Calculations on Ba2CuAgO3 (Cm) with AK13 (remark: doubtful) yield a hole conductivity effective mass (directional harmonic mean) of 8.552 m_0. Calculations on trigonal InSeI (P3m1, no. 156) with optB88-vdW yield a hole conductivity effective mass (directional harmonic mean) of 0.697 m_0. With rev-vdW-DF2, we obtain for monoclinic Sc6S2Se2Te5 (C2/m, no. 12) a hole conductivity effective mass (directional harmonic mean) of 0.278 m_0. With vdW-DF-cx, we obtain for monoclinic ordered LaHf0.5Zr0.5NO2 (C2, no. 5) a hole conductivity effective mass (directional harmonic mean) of 1.184 m_0 and an excess enthalpy over a mechanical mixture of I212121 LaHfNO2 and I212121 LaZrNO2 of 0.168 meV atom⁻¹. Calculations on tetragonal RbMnSb (P4/nmm, no. 129) with vdW-DF-C09 (remark: doubtful) yield a hole conductivity effective mass (directional harmonic mean) of 0.770 m_0. With PBEsol, we obtain for orthorhombic Sc2Se3 (Fddd, no. 70) (+1.5% uniaxial strain along [001]) a hole conductivity effective mass (directional harmonic mean) of 0.308 m_0, a ΔE vs. the undeformed cell of 1.335 meV atom⁻¹ and a tension-positive uniaxial stress of 1.327 GPa. With MS1, we obtain for trigonal BaZrWO6 (P312, no. 149) a hole conductivity effective mass (directional harmonic mean) of 1.191 m_0. Calculations on orthorhombic In2O3 (Pbcn, no. 60) (+3.6% shear strain between [001] and [010]) with TPSS (remark: doubtful) yield a hole conductivity effective mass (directional harmonic mean) of 2.418 m_0. Calculations on orthorhombic V2O5 (Pbam, no. 55) with r2SCAN (remark: doubtful) yield a hole conductivity effective mass (directional harmonic mean) of 2.320 m_0. Calculations on tetragonal LaCu2BiO2S2 (P4mm, no. 99) with PBEsol (remark: doubtful) yield a hole conductivity effective mass (directional harmonic mean) of 1.414 m_0. With PBEsol, we obtain for cubic Ba2AuP (Fm-3m, no. 225) a hole conductivity effective mass (directional harmonic mean) of 0.223 m_0, a Voigt–Reuss–Hill shear modulus of 25.07 GPa, a Hill-averaged Young's modulus of 63.23 GPa, an elastic tensor component C11 of 84.63 GPa and an elastic tensor component C12 of 23.91 GPa. With PBEsol, we obtain for hexagonal KBeP (P6_3/mmc, no. 194) a hole conductivity effective mass (directional harmonic mean) of 0.408 m_0. With LDA, we obtain for rhombohedral CdAl4Sb4Se (R3m, no. 160) (+1.2% uniaxial strain along [11-20]) a hole conductivity effective mass (directional harmonic mean) of 0.176 m_0. Calculations on monoclinic MgCu2SiTe3S (Pc, no. 7) with r2SCAN (remark: doubtful) yield a hole conductivity effective mass (directional harmonic mean) of 0.493 m_0. Calculations on orthorhombic Al3PAsSb (C222, no. 21) with HLE17 (remark: doubtful) yield a hole conductivity effective mass (directional harmonic mean) of 0.306 m_0. Calculations on Ga6AlAsSb6 (Imm2) with SG4 (remark: doubtful: the gap is so narrow that the bands may be inverted) yield a hole conductivity effective mass (directional harmonic mean) of 0.053 m_0. Calculations on cubic YCoZn4 (F-43m, no. 216) with WC yield a hole conductivity effective mass (directional harmonic mean) of 0.181 m_0. With TASK, we obtain for orthorhombic Mg5BeNiSe8 (Immm, no. 71) a hole conductivity effective mass (directional harmonic mean) of 0.569 m_0. Calculations on orthorhombic Ba4PBr5 (Immm, no. 71) with PBEsol (remark: doubtful) yield a hole conductivity effective mass (directional harmonic mean) of 2.309 m_0. Calculations on monoclinic C9H10N2 (P2_1, no. 4) with SCAN+rVV10 yield a hole conductivity effective mass (directional harmonic mean) of 3.061 m_0. With HSE06, we obtain for tetragonal ordered CaGe0.5Si0.5N2 (I-4, no. 82) (remark: doubtful) a hole conductivity effective mass (directional harmonic mean) of 1.029 m_0. Calculations on rhombohedral In2C3N6 (R32, no. 155) with r²SCAN+SOC yield a hole conductivity effective mass (directional harmonic mean) of 1.459 m_0. Calculations on CaF2 (Fm-3m) (+3% biaxial strain in the (110) plane) with SCAN+rVV10 yield a hole conductivity effective mass (directional harmonic mean) of 2.016 m_0, a ΔE vs. the undeformed cell of 11.87 meV atom⁻¹ and a mean in-plane stress σ_∥ (positive = tensile) of 4.461 GPa. With LDA, we obtain for monoclinic Ag3P11 (Cm, no. 8) a hole conductivity effective mass (directional harmonic mean) of 0.354 m_0. With MN15-L, we obtain for cubic MoF6 (Im-3m, no. 229) (at 6 GPa) (remark: doubtful) a hole conductivity effective mass (directional harmonic mean) of 1.103 m_0. With PBEsol, we obtain for hexagonal Na3Ba3As2Bi (P-62m, no. 189) (at 1.5 GPa) a hole conductivity effective mass (directional harmonic mean) of 0.217 m_0. Calculations on CaSiH6 (R-3) with PBEsol yield a hole conductivity effective mass (directional harmonic mean) of 0.597 m_0. With r²SCAN+rVV10, we obtain for cubic NaCaHgSb (F-43m, no. 216) a hole conductivity effective mass (directional harmonic mean) of 0.146 m_0. Calculations on tetragonal Pb4SnSTe4 (I4/mmm, no. 139) with PBEsol (remark: doubtful: the gap is so narrow that the bands may be inverted) yield a hole conductivity effective mass (directional harmonic mean) of 0.088 m_0. Calculations on orthorhombic ScHfNO2 (I2_12_12_1, no. 24) (-1% biaxial strain in the (001) plane) with r2SCAN yield a hole conductivity effective mass (directional harmonic mean) of 0.947 m_0, a ΔE vs. the undeformed cell of 3.485 meV atom⁻¹ and a mean in-plane stress σ_∥ (positive = tensile) of -4.385 GPa. Calculations on cubic ordered Cs0.25Li0.75TaO3 (Im-3, no. 204) with PBEsol yield a hole conductivity effective mass (directional harmonic mean) of 0.897 m_0, a Voigt–Reuss–Hill shear modulus of 107.3 GPa, a Hill-averaged Young's modulus of 249.9 GPa, an elastic tensor component C11 of 339.2 GPa and an elastic tensor component C12 of 16.38 GPa. Calculations on trigonal NaCdInCl6 (P312, no. 149) with PBEsol (remark: doubtful) yield a hole conductivity effective mass (directional harmonic mean) of 2.606 m_0.